## nickelskutterudite (NiAs3)
DFT-r2SCAN results
cell volume (Z = 8): 579.2 Å³

## Zr3Ag3Hg2 (space group Pmm2, no. 25)
DFT-PBEsol results
volume of the unit cell (8 atoms): 155.7 Å³

## Zr2NS (space group P6_3/mmc, no. 194)
DFT (LDA) results
unit cell volume (Z = 2): 114.6 Å³
volume per atom: 14.32 Å³

## HfMoC2 (space group R3m, no. 160)
DFT-r2SCAN results
volume of the conventional unit cell (hexagonal axes): 136.9 Å³
number of formula units Z: 3
volume per atom: 11.41 Å³

## CaMgBi (space group I4/mmm, no. 139)
PET-OMAD-S (machine-learned potential) results
volume of the conventional unit cell (Z = 4): 331.0 Å³
volume per atom: 27.59 Å³

## Ba32Y16CuO48F15 (space group Cm)
DFT-r2SCAN results
volume of the conventional unit cell: 4207 Å³
number of formula units Z: 2

## Ni3FeSe4 (space group P-43m, no. 215)
DFT-r2SCAN results
conventional cell volume: 155.4 Å³
number of formula units Z: 1

## CdSbP (space group P4_1, no. 76)
DFT-HSE06 results
volume of the unit cell: 702.5 Å³
number of atoms in the cell: 24
volume per atom: 29.27 Å³

## TiAs (space group P63/mmc)
SevenNet-0 (machine-learned potential) results
cell volume: 139.8 Å³
number of formula units Z: 4

## Hf2Ge (space group I4/mcm)
DFT-HSE06 results
unit cell volume (Z = 4): 232.0 Å³

## K2NaRhH6 (space group P-3m1, no. 164)
DFT-HSE06 results
unit-cell volume: 167.7 Å³
number of atoms in the cell: 10
volume per atom: 16.77 Å³

## WPO5 (space group P4/nmm, no. 129)
PET-OMat-S (machine-learned potential) results
unit cell volume (Z = 2): 169.4 Å³

## Ge2SeTe (space group R3m)
r²SCAN+rVV10 results
unit-cell volume (hexagonal axes): 321.8 Å³
number of atoms in the cell: 12

## W2Co2NiRh (space group C2, no. 5)
DFT-PBEsol results
volume of the conventional unit cell (Z = 2): 150.2 Å³

## TaV2H2 (space group P-6m2, no. 187)
DFT-r2SCAN results
unit-cell volume: 199.8 Å³
number of atoms in the cell: 20
volume per atom: 9.990 Å³

## Na2CuMnCl6 (space group P21/c)
r²SCAN+rVV10 results
volume of the conventional unit cell (Z = 2): 413.6 Å³
volume per atom: 20.68 Å³

## BiCuF6 (space group R-3, no. 148)
DFT-r2SCAN results
volume of the unit cell (hexagonal axes, Z = 3): 267.1 Å³

## cubic perovskite cesium cadmium fluoride
DFT (LDA) results
conventional cell volume (5 atoms): 83.73 Å³
volume per atom: 16.75 Å³

## Mo4B (space group Pmmn, no. 59)
DFT-r2SCAN results
unit cell volume (Z = 8): 540.4 Å³

## MnPd4I (space group I4/mmm, no. 139)
DFT-r2SCAN results
unit cell volume: 450.7 Å³
number of atoms in the cell: 24

## Pt4GaSn (space group P4/mmm, no. 123)
DFT-PBEsol results
unit cell volume (Z = 1): 106.2 Å³
volume per atom: 17.70 Å³

## Ba3BiO5 (space group C2, no. 5)
r²SCAN+rVV10 results
cell volume V: 2106 Å³
number of formula units Z: 12

## MnIn2Zr2S6 (space group C2/m, no. 12)
DFT-r2SCAN results
cell volume (Z = 2): 531.3 Å³

## Fe6RhIr (space group P4/mmm, no. 123)
DFT-r2SCAN results
unit-cell volume (8 atoms): 101.3 Å³
volume per atom: 12.66 Å³